Computed values

Formula; Space group; System; Functional; Remark; Result
RhPSe; P2_13; -; r²SCAN; -; "largest electro-optic tensor element r_ij 0.13 pm/V; maximum n³r 9.29 pm/V; maximum n³r/ε with ε along the applied field 0.45 pm/V; refraction index 4.166"
SrCeCu2Si2; P-3m1; -; HSE; -; theoretical electronic band gap 0.11 eV
CaSrAgGa; F-43m; -; MS0; -; "electronic density of states near the Fermi level (within about 0.2 eV) 0.697 states/eV per atom; Fermi velocity averaged over the Fermi surface 5.845 10⁵ m/s"
Cr3Nb5Se20; Pm; -; r2SCAN+rVV10; -; "magnetization 0.17 T; spin polarization at E_F 1 %"
(001)-oriented PbLa3Sb4Se4S8 surface; Pm; -; RPBE; relaxed again to an a axis 15% longer than its try's; "adsorption energy of atomic hydrogen at the GGA-RPBE level -0.80 eV; DFT-RPBE OH adsorption energy 0.67 eV; ΔE_H* − ΔE_OH* from RPBE -1.47 eV"
LuGeSe3; R-3; -; r2SCAN+rVV10, harmonic; -; "lowest Γ-point optical phonon frequency (r2SCAN, negative if imaginary) 47 cm-1; largest vibrational wavenumber at the Brillouin-zone centre (r2SCAN, LO shift omitted) 329 cm-1; softest cell-doubling zone-boundary phonon in r2SCAN (imaginary frequencies given as negative) 20 cm-1; phonon ω_min (r2SCAN, negative if imaginary, else 0) 0 cm-1; ω_max (r2SCAN) 331 cm-1; average phonon frequency ⟨ω⟩ calculated with r2SCAN 147 cm-1"
RbKHgCl4; P2_1/m; -; r2SCAN+rVV10; -; "distance to the convex hull 42 meV per atom; cohesive energy of the solid 2.77 eV/atom; density ρ 3.58 g/cm^3; spin-orbit-corrected formation energy per atom -1.666 eV/atom"
Sc4ZnC2Sb; P-6m2; -; r²SCAN; -; "magnetization 0.094 T; spin polarization at E_F -8 %"
MnPS3; C2/m; Co substituting for Mn, 1 in 6; LDA; -; "total magnetic moment per cell 2.001 μB; maximum site-projected spin moment 4.069 μB"
BaAuSn2; C2/c; -; r²SCAN; -; average interband contribution to Im(ε) in the 800–2500 nm range 27
(110)-oriented La5SiTe4 surface; I4/m; d_slab = 14.2 Å; LDA; -; electronic density of states near the Fermi level (within about 0.2 eV) 0.540 states/eV per atom
jeppeite (K2Ti6O13); C2/m; (20-1) surface, ending in K (out of KO) over O, O (out of KO) and Ti; r²SCAN; -; theoretical band gap at the surface 3.29 eV
Ca3Ru2Ge7; Cmmm; -; r²SCAN; -; "Ru-site V_zz -4.13 ×10²¹ V/m²; η_Q(Ru) 0.27; absolute value of the nuclear quadrupole coupling constant of ruthenium 46.0 MHz; highest zero-field quadrupole resonance frequency of the Ru nuclei 13.6 MHz"
Al11S16; P-4m2; -; r²SCAN; -; "width of the transparency window above the lowest plasmon 3.40 eV; width of the energy window where the principal components of Re ε differ in sign 0.00 eV; chroma in the L*a*b* color space 6; L* value 46; red–green coordinate a* -1; CIELAB b* -6"
CrFeB2; Amm2; -; r²SCAN; -; "electron occupation of the 3d subshell per chromium atom 5.2; DOS-weighted average of E − E_F over occupied Cr 3d states -2.88 eV; electron occupation of the 3d subshell per iron atom 6.7; DOS-weighted average of E − E_F over occupied Fe 3d states -3.16 eV; electron occupation of the 2p subshell per boron atom 2.6; DOS-weighted average of E − E_F over occupied B 2p states -5.53 eV"
P63/mmc Co(0001) on P-3m1 MgCl2(0001); -; -; r2SCAN+rVV10; -; "minimum atom–atom distance between film and substrate 3.20 Å; interface dipole Δ 0.880 eV"
K3AuSe2; R-3c; -; r²SCAN; -; static relative permittivity 6.4
CsNaTiO3; Cmcm; Na_Ti defect, optimal growth conditions for forming the defect; r2SCAN with HSE06 band edges; further charges may be stable; formation energy with the Fermi level at midgap 1.99 eV
TaCrIr6; P4/mmm; -; r²SCAN; -; net spin moment 0.20 μB per atom
ZnGaAlSe4; I-4; -; r²SCAN; -; ω_LO,max 382 cm-1
C12H14N2; P2_1; -; r2SCAN+rVV10; -; "elastic stiffness constant C11 15.4 GPa; elastic stiffness constant C12 11.9 GPa; elastic stiffness constant C13 9.4 GPa; elastic stiffness constant C22 12.2 GPa; elastic stiffness constant C23 11.6 GPa; elastic stiffness constant C33 20.1 GPa"
BaVO2H; P4/mmm; -; HSE; doubtful; theoretical electronic band gap 1.27 eV
Fm-3m Al(111) on I41md NbP(001); -; -; r2SCAN+rVV10; -; minimum atom–atom distance between film and substrate 2.65 Å
LaNiZn2; Cmcm; -; r²SCAN; -; average interband contribution to Im(ε) in the 800–2500 nm range 32